Simulation summary

DFT-r2SCAN run on IrLa₄ (Cmce) finished: enthalpy of formation = -0.37 eV atom⁻¹
DFT-r2SCAN run on Co₈Mn (I4/mmm) (remark: metallic, and in good metals electrons carry most of the heat) finished: κ_e at 300 K (Wiedemann–Franz, PBEsol) = 90 W m-1 K-1, Pugh ratio (K/G) = 2.40, longitudinal wave velocity = 5.90 km/s, shear wave velocity = 3.05 km/s, average sound speed v_avg = 3.42 km/s, θ_D = 455 K, minimal lattice thermal conductivity (k_min) = 1.3 W m-1 K-1
DFT-r2SCAN run on InZr (I4₁/amd) finished: ρλ along the worst axis = 35.7 ×10⁻¹⁶ Ω m²
DFT-r2SCAN run on tetragonal dimanganese antimonide finished: Re ε_r at 633 nm wavelength = 6.6, absorptive part ε_2 of the complex permittivity for 633 nm light = 17
HSE06 with spin–orbit coupling run on BeO₃Zn₂ (Imm2), n-type carriers finished: Seebeck coefficient S at T = 300 K and doping concentration 1e+18 cm⁻³ = -353 uV/K, Seebeck coefficient S at T = 300 K and doping concentration 1e+19 cm⁻³ = -168 uV/K, Seebeck coefficient S at T = 300 K and doping concentration 1e+20 cm⁻³ = -48 uV/K
DFT-r2SCAN run on Mo₈TaW₂ (C2/m) finished: shortest interatomic distance d_min = 2.704 Å
r2SCAN with spin–orbit coupling run on walstromite (BaCa₂O₉Si₃), n-type carriers finished: Seebeck coefficient S at T = 600 K and doping concentration 1e+18 cm⁻³ = -482 uV/K, Seebeck coefficient S at T = 600 K and doping concentration 1e+19 cm⁻³ = -287 uV/K, Seebeck coefficient S at T = 600 K and doping concentration 1e+20 cm⁻³ = -116 uV/K
MACE-MPA-0 (machine-learned potential) run on CdMg₂SSe₂ (Imm2) finished: enthalpy of formation = -1.08 eV atom⁻¹
DFT-r2SCAN run on Ni₅Te₄ (Pmm2) finished: shear modulus = 36 GPa, elastic modulus (E) = 90 GPa
DFT-r2SCAN run on CdTe₃Zn₂ (Imm2) finished: compression modulus = 47 GPa
CAM-B3LYP run on AuCs₂H₅ (I4mm) finished: theoretical lowest direct band-gap energy E_dir = 5.047 eV
DFT (LDA) run on In2Ga2PSb3 (P3m1), -0.8% biaxial strain in the (0001) plane finished: theoretical VBM–CBM gap = 0.00 eV
r2SCAN+rVV10 run on Pm-3m ScPt(110) on P212121 BaSiO3(001) finished: smallest cross-interface atomic separation = 2.12 Å, interface dipole = 3.09 eV
DFT-PBEsol run on AgBr₆GeTl (P312) (remark: without LO-TO splitting) finished: maximum zone-center phonon frequency (no LO-TO splitting) = 202 1/cm
DFT-r2SCAN run on copper(II) hexafluorozirconate (CuZrF₆) (I4/mmm) finished: valence-band effective DOS at 300 K = 3.7e+20 per cm³, splitting between the top valence band and the next same-spin band = 1.11 eV, energy offset to the valence-band maximum of the other spin channel = 0.84 eV
the Bethe-Salpeter equation (on r2SCAN's bands) run on β-cadmium diphosphide finished: BSE binding energy of the lowest singlet exciton = 0.080 eV, energy of the first non-dark singlet exciton relative to the lowest singlet = 66 meV
DFT-r2SCAN run on Au₂RhY₈ (C2/m) finished: PDOS(E_F) of yttrium 4d orbitals per eV per atom of Y = 0.66, PDOS(E_F) of rhodium 4d orbitals per eV per atom of Rh = 0.23, PDOS(E_F) of gold 5d orbitals per eV per atom of Au = 0.061
DFT-r2SCAN run on Cs₂O₇Pb₂Si₂ (P-3m1) finished: avg. Bader vol. (Cs) = 32.6 Å³, avg. Bader vol. (Pb) = 26.6 Å³, avg. Bader vol. (Si) = 2.9 Å³, avg. Bader vol. (O) = 17.0 Å³
r2SCAN+rVV10 run on Ni(001) on WSi-ended W5Si3(110) (W5Si3 structure) (remark: this method failed its lab check) finished: work of separation = 5.12 J/m^2, W_ad (capped at 2γ_metal) = 5.12 J/m^2, equilibrium contact angle = 41 degrees
r2SCAN+rVV10 run on CdP₂Sr₂ (Cmc2₁) finished: electron band mass = 0.22 m_0
DFT-r2SCAN run on Cu₆SiZn₅ (Cmmm) finished: Fermi-level density of states = 0.20 per eV per atom
HSE06 with spin–orbit coupling run on InₓGa₁₋ₓAs (x = 0.8125)/InₓGa₁₋ₓAs (x = 0.25) heterojunction on a (001) GaAs₀.₃₇₅Sb₀.₆₂₅ substrate finished: barrier height for electrons going from the first layer to the second layer = 0.156 eV, barrier height for holes going from the first layer to the second layer = -0.085 eV, theoretical energy gap of the first layer = 0.414 eV, theoretical energy gap of the second layer = 0.484 eV
r2SCAN+rVV10 run on Cl₂PY₂ (P-3m1) finished: PDOS(E_F) of yttrium 4d orbitals per eV per atom of Y = 0.51, PDOS(E_F) of phosphorus 3p orbitals per eV per atom of P = 0.051, PDOS(E_F) of chlorine 3p orbitals per eV per atom of Cl = 0.037
DFT-r2SCAN run on AgBa₃O₉Ru₂ (P-3m1) finished: enthalpy of formation = -1.90 eV atom⁻¹